amorphous Al43Hf26La17Sc14 oxide; r2SCAN+rVV10 (remark: a learned potential made the glass); gravimetric density: 5.775 g cm⁻³; Young's modulus E: 124.512 GPa; average cation coordination number: 5.630; average bond distance: 2.085 Å; formation energy per atom: -3.547 eV atom⁻¹
monoclinic Ti₆TaMo₂ (space group C2/m, No. 12); r²SCAN; EFG tensor eigenvalue V_zz for Ta: 9.06 ×10²¹ V/m²; EFG asymmetry (Ta): 0.55; absolute value of eQV_zz/h at the tantalum nucleus: 694 MHz; highest Ta NQR frequency: 144 MHz; EFG tensor eigenvalue V_zz for Mo: 4.20 ×10²¹ V/m²; EFG asymmetry (Mo): 0.81
amorphous Ge47Te36Se17; r2SCAN+rVV10 (remark: a learned potential made the glass); harmonic lattice specific heat C_V at 500 K: 0.263 kJ/(kg K); harmonic lattice specific heat C_V at 600 K: 0.264 kJ/(kg K)
orthorhombic dicalcium silicide (space group Pnma, No. 62); r²SCAN; static dielectric constant ε_0: 24.8
NiAs-type VTe (space group P63/mmc), (10-12) surface; r2SCAN+rVV10; surface energy γ: 0.95 J/m2
orthorhombic EuGe (space group Cmcm, No. 63); r²SCAN; Eu 5d electron count per atom (filled states): 1.6; occupied Eu 5d band center relative to the Fermi level: -2.43 eV; Eu 4f electron count per atom (filled states): 6.8; occupied Eu 4f band center relative to the Fermi level: -0.33 eV; Ge 4s electron count per atom (filled states): 1.3; occupied Ge 4s band center relative to the Fermi level: -8.29 eV
hexagonal Mn₂IrN (space group P-6m2, No. 187); r²SCAN; absolute value of the spin moment μ_S at the Mn site (SOC included): 3.02 μ_B
tetragonal Th₃Al₂C₂ (space group I4/mmm, No. 139); r²SCAN; volume-normalised absorption cross-section of a small spherical particle in water over 400–700 nm: 16 μm²/μm³; volume-normalised absorption cross-section of a small spherical particle in water over 700–1350 nm: 4.0 μm²/μm³
rhombohedral vanadium aluminum carbide (space group R-3m, No. 166); r²SCAN; electronic density of states near the Fermi level (within about 0.2 eV): 0.872 states/eV per atom; Fermi-surface average of v_F: 2.464 10⁵ m/s; relative energy E_rel (reference: P63/mmc structure): 99.33 meV atom⁻¹
tetragonal CaV₂Ga₄ (space group I4/mmm, No. 139), (101) surface plane, 4.0 Å thick layer; PBEsol; surface energy γ: 1.52 J/m2
WMoRuCu (space group Pmm2), at 7.5 GPa; r²SCAN; electronic density of states near the Fermi level (within about 0.2 eV): 0.689 states/eV per atom; Fermi-surface average of v_F: 4.270 10⁵ m/s
tetragonal PtPdPb₄ (space group P4/mmm, No. 123); PBEsol; wavenumber of the lowest-lying optical phonon at the Brillouin zone centre (negative if imaginary): 39.92 1/cm
Rb2LaReN4 (space group I-4); r²SCAN; m*_DOS (electrons): 0.73 m₀; effective DOS N_c (T = 300 K): 1.6e+19 cm^-3; energy difference between the first and second conduction bands: 0.84 eV; valence-band hole effective mass: 2.7 m₀; hole density-of-states effective mass: 10 m₀; hole effective density of states (Nv) at 300 K: 7.9e+20 cm^-3
monoclinic CaMg₃₁Ru₃₂P₃₂ (space group Cm, No. 8); r²SCAN; volume: 14.6 A^3/atom
tetragonal HgZn₈ (space group I4/mmm, No. 139); MACE-MPA-0 (machine-learned potential); wavenumber of the lowest-lying optical phonon at the Brillouin zone centre (negative if imaginary): 24.03 1/cm
orthorhombic CaLaFe₂O₆ (space group Pmn2₁, No. 31), Sc_La center, 1/4 substitution; r²SCAN; electronic density of states near the Fermi level (within about 0.4 eV): 0.220 states/eV per atom; spin polarisation near the Fermi level: 7.05 %; net spin magnetic moment per cell: 35.51 μ_B; highest spin magnetic moment among all atomic sites: 3.707 μ_B
NaAlP₂Se₆, nanosheet; HSE06; E_vac − E_VBM: 6.78 eV
triclinic AgSnCl₃ (space group P1, No. 1); SevenNet-l3i5+D3(BJ) (machine-learned potential); volume: 30.5 A^3/atom
La2CoHfO6 (space group P21/c); r2SCAN+U; hole effective mass m_h* at 20° to the [101] axis: 4.8 m₀; b-axis hole mass m_h,b: 9.1 m₀; hole effective mass m_h* at 15° to the [10−1] axis: 22 m₀
tetragonal Si₃GeSn₂ (space group I-4m2, No. 119), biaxially strained by +2% in the (001) plane; r²SCAN; lattice strain Δd/d_0 of the (001) planes: -1.596 %
rhombohedral MgBi₂Te₄ (space group R-3m, No. 166); PET-OMat-S+D3(BJ) (machine-learned potential); single-crystal elastic constant C44: 30.86 GPa; Poisson's ratio from the Hill-averaged bulk and shear moduli: 0.278
amorphous Nb₀.₂₈₅₇O₀.₇₁₄₃, Sb_Nb center, site-averaged; HSE06 (remark: this method missed its lab check; a learned potential made the glass; only 3 of 6 sites gave a value); vertical charge transition level above the VBM, charge +1 to 0: 2.53 eV; vertical charge transition level below the CBM, charge +1 to 0: 1.83 eV
SnGe3O8 (space group Immm), electrons; HSE06 with spin–orbit coupling; (PF/τ)_max (300 K): 2.1 ×10¹⁰ W/(m K² s); (PF/τ)_max (600 K): 5.8 ×10¹⁰ W/(m K² s); (PF/τ)_max (900 K): 11 ×10¹⁰ W/(m K² s)
monoclinic CoAg₂CuSn₄ (space group P2/m, No. 10); r²SCAN; electronic density of states near the Fermi level (within about 0.4 eV): 0.486 states/eV per atom